Calculated properties

## CaHfWO6 (calcium hafnium tungsten oxide) (P-31c)
r²SCAN results
magnitude of the Hf quadrupole coupling constant: 1018 MHz
maximum hafnium nuclear quadrupole resonance (NQR) frequency: 218 MHz
EFG V_zz (W): 5.27 ×10²¹ V/m²
tungsten electric field gradient (EFG) asymmetry parameter: 0.00
EFG V_zz (O): 1.26 ×10²¹ V/m²
oxygen electric field gradient (EFG) asymmetry parameter: 0.21